r2SCAN+rVV10 gives C2H6NO4RbS2 (space group P21/c) a field gradient Vzz (Rb) of 1.84 ×10²¹ V/m², a field gradient's asymmetry (Rb) of 0.39, a quadrupole coupling size (Rb) of 5.95 MHz, a highest NQR line (Rb) of 3.05 MHz, a field gradient Vzz (N) of 8.48 ×10²¹ V/m² and a field gradient's asymmetry (N) of 0.74.
r2SCAN gives YTiAs (space group P4/nmm) a field gradient Vzz (As) of 2.88 ×10²¹ V/m², a field gradient's asymmetry (As) of 0.00, a quadrupole coupling size (As) of 21.7 MHz and a highest NQR line (As) of 10.8 MHz.
r2SCAN+rVV10 gives La2YScO (space group P4/mmm) a field gradient Vzz (Sc) of 2.76 ×10²¹ V/m², a field gradient's asymmetry (Sc) of 0.00, a quadrupole coupling size (Sc) of 14.7 MHz, a highest NQR line (Sc) of 3.15 MHz, a field gradient Vzz (O) of -2.28 ×10²¹ V/m² and a field gradient's asymmetry (O) of 0.00.
r2SCAN gives Y12Ru6Bi (space group Im-3) a field gradient Vzz (Y) of -7.02 ×10²¹ V/m², a field gradient's asymmetry (Y) of 0.24, a field gradient Vzz (Ru) of 12.2 ×10²¹ V/m², a field gradient's asymmetry (Ru) of 0.51, a quadrupole coupling size (Ru) of 136 MHz and a highest NQR line (Ru) of 39.0 MHz.
r2SCAN predicts that RbFeTaSe3 (space group P21/m) has a field gradient Vzz (Ta) of -6.60 ×10²¹ V/m², a field gradient's asymmetry (Ta) of 0.10, a quadrupole coupling size (Ta) of 506 MHz and a highest NQR line (Ta) of 108 MHz.
r2SCAN predicts that BaCa2Zn (space group P4/mmm) has a field gradient Vzz (Ba) of -13.4 ×10²¹ V/m², a field gradient's asymmetry (Ba) of 0.00, a quadrupole coupling size (Ba) of 76.4 MHz and a highest NQR line (Ba) of 38.2 MHz.
r2SCAN gives Y2Al2Ge2C (space group I4/mmm) a field gradient Vzz (Ge) of 3.27 ×10²¹ V/m², a field gradient's asymmetry (Ge) of 0.00, a quadrupole coupling size (Ge) of 15.5 MHz, a highest NQR line (Ge) of 2.58 MHz, a field gradient Vzz (C) of -2.13 ×10²¹ V/m² and a field gradient's asymmetry (C) of 0.00.
r2SCAN gives Zr2GeN (space group P63/mmc) a field gradient Vzz (Zr) of 0.48 ×10²¹ V/m², a field gradient's asymmetry (Zr) of 0.00, a quadrupole coupling size (Zr) of 2.06 MHz, a highest NQR line (Zr) of 0.619 MHz, a field gradient Vzz (Ge) of -18.2 ×10²¹ V/m² and a field gradient's asymmetry (Ge) of 0.00.
r2SCAN+rVV10 predicts that ordered In2Se2.5S0.5 (space group C2/m) has a field gradient Vzz (S) of -2.63 ×10²¹ V/m², a field gradient's asymmetry (S) of 0.16, a quadrupole coupling size (S) of 4.41 MHz and a highest NQR line (S) of 2.21 MHz.
r2SCAN predicts that KTaP2O6(P2O7) (space group P212121) has a field gradient Vzz (K) of -1.51 ×10²¹ V/m², a field gradient's asymmetry (K) of 0.31, a quadrupole coupling size (K) of 2.21 MHz, a highest NQR line (K) of 1.12 MHz, a field gradient Vzz (Ta) of -3.97 ×10²¹ V/m² and a field gradient's asymmetry (Ta) of 0.31.
r2SCAN+rVV10 predicts that K3Tl2S4 (space group C2/c) has a field gradient Vzz (Tl) of 7.39 ×10²¹ V/m² and a field gradient's asymmetry (Tl) of 0.67.
r2SCAN predicts that Gd2YMg3Rh2Cu (space group Amm2) has a field gradient Vzz (Rh) of 6.82 ×10²¹ V/m², a field gradient's asymmetry (Rh) of 0.27, a field gradient Vzz (Cu) of 1.49 ×10²¹ V/m², a field gradient's asymmetry (Cu) of 0.39, a quadrupole coupling size (Cu) of 7.92 MHz and a highest NQR line (Cu) of 4.06 MHz.
r2SCAN+U predicts that K2NiO2 (space group I4/mmm) has a field gradient Vzz (K) of 1.75 ×10²¹ V/m², a field gradient's asymmetry (K) of 0.00, a quadrupole coupling size (K) of 2.55 MHz, a highest NQR line (K) of 1.27 MHz, a field gradient Vzz (Ni) of 0.75 ×10²¹ V/m² and a field gradient's asymmetry (Ni) of 0.00.
r2SCAN+rVV10 gives Tl5AsTe (space group P21/m) a field gradient Vzz (As) of -1.57 ×10²¹ V/m², a field gradient's asymmetry (As) of 0.62, a quadrupole coupling size (As) of 11.8 MHz, a highest NQR line (As) of 6.26 MHz, a field gradient Vzz (Te) of -6.60 ×10²¹ V/m² and a field gradient's asymmetry (Te) of 0.29.
r2SCAN gives Pd4AgAu5 (space group P4/mmm) a field gradient Vzz (Ag) of -2.06 ×10²¹ V/m² and a field gradient's asymmetry (Ag) of 0.00.
r2SCAN gives K2PaF6 (space group P-62m) a field gradient Vzz (K) of 2.19 ×10²¹ V/m², a field gradient's asymmetry (K) of 0.01, a quadrupole coupling size (K) of 3.20 MHz and a highest NQR line (K) of 1.60 MHz.
r2SCAN gives Sr3GaN3 (space group R3m) a field gradient Vzz (Sr) of -12.0 ×10²¹ V/m², a field gradient's asymmetry (Sr) of 0.82, a quadrupole coupling size (Sr) of 88.6 MHz, a highest NQR line (Sr) of 13.9 MHz, a field gradient Vzz (Ga) of 20.7 ×10²¹ V/m² and a field gradient's asymmetry (Ga) of 0.00.
r2SCAN+rVV10 predicts that CsMgI3 (cesium magnesium triiodide) (space group P63/mmc) has a field gradient Vzz (Cs) of 2.58 ×10²¹ V/m², a field gradient's asymmetry (Cs) of 0.00, a quadrupole coupling size (Cs) of 0.214 MHz, a highest NQR line (Cs) of 0.046 MHz, a field gradient Vzz (Mg) of -0.083 ×10²¹ V/m² and a field gradient's asymmetry (Mg) of 0.03.
r2SCAN predicts that Sc2Hf2BiSb (space group I4mm) has a field gradient Vzz (Hf) of -12.6 ×10²¹ V/m², a field gradient's asymmetry (Hf) of 0.25, a quadrupole coupling size (Hf) of 1028 MHz, a highest NQR line (Hf) of 219 MHz, a field gradient Vzz (Bi) of 5.54 ×10²¹ V/m² and a field gradient's asymmetry (Bi) of 0.00.
r2SCAN gives SrRuO4 (space group I41/amd) a field gradient Vzz (Sr) of 1.06 ×10²¹ V/m², a field gradient's asymmetry (Sr) of 0.00, a quadrupole coupling size (Sr) of 7.79 MHz, a highest NQR line (Sr) of 1.30 MHz, a field gradient Vzz (Ru) of -5.54 ×10²¹ V/m² and a field gradient's asymmetry (Ru) of 0.00.
r2SCAN+rVV10 gives EuI2 (europous iodide) (space group Pnma) a field gradient Vzz (Eu) of -3.96 ×10²¹ V/m², a field gradient's asymmetry (Eu) of 0.77, a quadrupole coupling size (Eu) of 86.4 MHz and a highest NQR line (Eu) of 23.8 MHz.
r2SCAN gives Ca2RhIrSi2 (space group Ibam) a field gradient Vzz (Si) of -0.73 ×10²¹ V/m² and a field gradient's asymmetry (Si) of 0.38.
r2SCAN+rVV10 gives Sc2InTe4 (space group Cmcm) a field gradient Vzz (Sc) of -0.80 ×10²¹ V/m², a field gradient's asymmetry (Sc) of 0.49, a quadrupole coupling size (Sc) of 4.27 MHz, a highest NQR line (Sc) of 0.892 MHz, a field gradient Vzz (In) of 12.7 ×10²¹ V/m² and a field gradient's asymmetry (In) of 0.20.
r2SCAN gives LaIrAl11 (space group C2/m) a field gradient Vzz (La) of -2.64 ×10²¹ V/m², a quadrupole coupling size (La) of 13.2 MHz and a highest NQR line (La) of 2.80 MHz.